Simulation summary

Crystal, Symmetry, System, Method, Remark, Result
LaPd4Cu, Cmmm, -, r2SCAN, -, mean Bader basin volume (La) 20.7 Å³; mean Bader basin volume (Pd) 18.2 Å³; mean Bader basin volume (Cu) 13.2 Å³
U4Os7Ge6, Im-3m, -, r2SCAN, -, field gradient's asymmetry (Ge) 0.00
KBiSn2O6, P4mm, -, PBEsol, -, calculated band gap 1.08 eV
YOF, P2_1/c, holes, HSE06 + SOC, -, highest power factor over relaxation time (300 K) 49 ×10¹⁰ W/(m K² s); highest power factor over relaxation time (600 K) 75 ×10¹⁰ W/(m K² s); highest power factor over relaxation time (900 K) 83 ×10¹⁰ W/(m K² s)
1T-SiTe2, P-3m1, +2% uniaxial strain along [11-20], optB88-vdW, -, lowest optical phonon at the zone centre (negative if imaginary) 81.50 cm⁻¹
perovskite CaZrS3, -, holes, r2SCAN + SOC, -, "highest power factor over relaxation time (with a coefficient of at least 100 microvolt per K, 300 K) 4.5 ×10¹⁰ W/(m K² s)"
Mn3F10, P-1, -, r2SCAN+U, -, "electrons per atom (filled shells, Mn 3d) 4.7; band centre from the valence band top (filled shells, Mn 3d) -4.75 eV; electrons per atom (filled shells, F 2p) 5.6; band centre from the valence band top (filled shells, F 2p) -4.48 eV"
BaAl4S7, Pmn2_1, "nitrogen at the sulfur position (N_S), Wyck. 4b, frac. coords. 0.25 0.17 0.03", r2SCAN with HSE06 band edges, further charges may be stable, emission width at 300 K (electron capture at charge 0) 0.54 eV